DFT results

Crystal  Space group  Case  Method  Remark  Result
Pd4Se  P-421c  -  DFT (r2SCAN)  -  lowest optical phonon at the zone centre (negative if imaginary) 64.27 cm⁻¹
Ta11O2  P1  -  DFT (r2SCAN)  -  electrons per atom (filled shells, Ta 5d) 3.9; band centre from the Fermi level (filled shells, Ta 5d) -2.05 eV; electrons per atom (filled shells, O 2p) 4.8; band centre from the Fermi level (filled shells, O 2p) -8.26 eV
TiPo3O8  Ia-3  -  hybrid DFT (HSE06)  -  theoretical band gap 4.29 eV
WN  Cm  -  DFT (r2SCAN)  -  elastic constant (C44) 191 GPa; elastic constant (C55) 206 GPa; elastic constant (C66) 198 GPa; elastic constant (C15) 4.6 GPa; elastic constant (C25) 15.5 GPa; elastic constant (C35) 4.4 GPa
KPrS2  R-3m  -  vdW-DF2  -  spin polarisation near the Fermi level 100 %; largest spin moment on one atom 1.908 μB
defect stannite ZnGa2Se4  -  -  DFT (r2SCAN)  -  rms displacement along one axis at 0 K (Zn) 0.048 Å; rms displacement along one axis at 0 K (Ga) 0.044 Å; rms displacement along one axis at 0 K (Se) 0.043 Å
2H-MoS2  -  nearest-neighbor C(S)–Nb(Mo) pair  hybrid DFT (HSE06)  -  net spin moment (charge -1) 0 μB; net spin moment (charge -2) 1 μB
Sr2AuZn  P21/m  -  DFT (LDA)  -  density of states within about 0.2 eV of the Fermi level 0.600 states/eV per atom
La2C2Se  C2/c  -  DFT (r2SCAN)  -  field gradient Vzz (Se) -1.20 ×10²¹ V/m²; field gradient's asymmetry (Se) 0.39
Sc2(CN2)3  R-3c  -  GW (G0W0@r2SCAN)  -  theoretical least direct gap 5.65 eV; quasiparticle weight at valence top 0.76; quasiparticle weight at conduction bottom 0.77
ScVPd14  P4/mmm  -  r2SCAN + SOC  -  orbital moments (spins along c, V) -0.005 μB
Li2YMnSe4  P2/m  -  DFT (r2SCAN)  -  energy of formation -1.44 eV/atom
Ti4CoBi2  C2/c  V(Co)⁰ center, 28-atom supercell  HISS  -  density of states within about 0.4 eV of the Fermi level 0.555 states/eV per atom
K3Sr2TaO6  C2/m  -  DFT (r2SCAN)  -  volume 16.4 Å³/atom
MgZn2BeO4  I-42m  -  DFT (r2SCAN)  signs depend on the cell's orientation  piezoelectric strain coefficient (d14) -6.7 pC/N; piezoelectric strain coefficient (d36) -10.5 pC/N
PbTaNbO6  P-31c  -  hybrid DFT (HSE06)  -  theoretical least direct gap 3.83 eV; theoretical band gap with spin-orbit coupling 3.31 eV; theoretical least direct gap with spin-orbit coupling 3.53 eV
Mn3Co4Ge6  Cmm2  -  DFT (r2SCAN)  -  energy of formation -0.08 eV/atom
Au2In2PdSb  R3m  -  AM05  -  density of states within about 0.2 eV of the Fermi level 0.428 states/eV per atom
glassy Hf0.74Al0.17Si0.09O1.915  -  -  r2SCAN+rVV10  a learned potential made the glass  Cahill-Pohl minimum thermal conductivity at 300 K 0.97 W/(m K); Cahill-Pohl minimum thermal conductivity at high temperature 1.1 W/(m K); longitudinal speed of sound 4.99 km/s; transverse speed of sound 2.64 km/s
Cu2AlBS4  I-4  -  DFT (r2SCAN)  -  shear modulus 50 GPa; Young's modulus 129 GPa
CH3CsN2O  P212121  -  r2SCAN+rVV10  -  highest phonon frequency 3438 cm-1; mean phonon frequency 984 cm-1; Debye temperature of the mean phonon frequency 1888 K; widest phonon gap 1537 cm-1; zero point energy 183.1 meV/atom; isochoric specific heat at 298 K 0.499 J/(g K)
TlFe2Se2(021) surface  Cmcm  terminated by a half layer of Fe over Se  DFT (r2SCAN)  -  empty surface states below conduction bottom 0.16 eV; tensile surface stress averaged over directions 0.2 N/m
KYP2O7  Cmcm  n-type carriers  HSE06 + SOC  -  Seebeck coefficient at 900 K (doping 1e+18 per cm³) -551 μV/K; Seebeck coefficient at 900 K (doping 1e+19 per cm³) -354 μV/K; Seebeck coefficient at 900 K (doping 1e+20 per cm³) -168 μV/K
MgZr6Zn2  C2/m  -  DFT (r2SCAN)  -  quadrupole coupling size (Zn) 9.02 MHz; highest NQR line (Zn) 2.39 MHz
MgTiRh4Zn2  P4/mmm  P4/mmm ordered phase, 67% dissimilar pairs  hybrid DFT (HSE06)  -  density of states within about 0.4 eV of the Fermi level 0.296 states/eV per atom
Cd2BeO3  Cmc21  -  DFT (r2SCAN)  signs depend on the cell's orientation  piezoelectric stress coefficient (e15) 0.41 C/m²; piezoelectric stress coefficient (e24) 0.34 C/m²; piezoelectric stress coefficient (e31) 0.63 C/m²; piezoelectric stress coefficient (e32) 0.90 C/m²; piezoelectric stress coefficient (e33) -2.02 C/m²
ordered K0.4Na0.6H  C2/m  -  BEEF-vdW  -  energy of formation -0.22 eV/atom
La3RhPd2Sn3  P-62m  -  DFT (r2SCAN)  -  theoretical band gap with spin-orbit coupling 0.00 eV
Bi2MgSnO6  R3  -  DFT (r2SCAN)  -  elastic constant (C11) 195 GPa; elastic constant (C12) 101 GPa; elastic constant (C13) 34.5 GPa; elastic constant (C33) 140 GPa; elastic constant (C44) 41.4 GPa; elastic constant (C14) 20.7 GPa
Na4LiCl5  C2/m  -  DFT (r2SCAN)  -  electron density of states mass 0.42 m_e; effective density of conduction states at 300 K 6.8e+18 per cm³; distance to the next conduction band 2.03 eV; hole mass 3.1 m_e; hole density of states mass 7.2 m_e; effective density of valence states at 300 K 4.8e+20 per cm³
KAuSn3  I4mm  -  DFT (r2SCAN)  -  states at the Fermi level per eV per atom of its element (Au 5d) 0.10; states at the Fermi level per eV per atom of its element (Sn 5s) 0.055; states at the Fermi level per eV per atom of its element (Sn 5p) 0.52
Cu2BeSiTe4  I-4  -  hybrid DFT (HSE06)  -  theoretical least direct gap 1.71 eV; theoretical band gap with spin-orbit coupling 1.16 eV